perovskite GdTiO3 / r2SCAN+U / unit cell volume (Z = 4): 237.2 Å³
Tl2GaTiBr6 in P-1, #2 / r2SCAN+U+rVV10 / unit cell volume (Z = 1): 313.9 Å³ / volume per atom: 31.39 Å³
LaAu in P63/mmc / DFT (r2SCAN) / unit cell volume (4 atoms): 121.5 Å³
Zr15RuSi16 in C2, #5 / DFT (r2SCAN) / unit cell volume (64 atoms): 1111 Å³
Ti in Im-3m / DFT (PBEsol) / unit cell volume: 33.01 Å³ / number of atoms in the cell: 2
Ag2InSbSe4 in F222, #22 / SevenNet-0 (machine-learned potential) / unit cell volume (Z = 4): 767.6 Å³
Mg6Ir2Ag in P-3m1, #164 / MACE-MPA-0 (machine-learned potential) / unit cell volume (9 atoms): 156.2 Å³
LiBa2Cd2As3 in P63/mmc, #194 / r2SCAN+rVV10 / unit cell volume (16 atoms): 433.1 Å³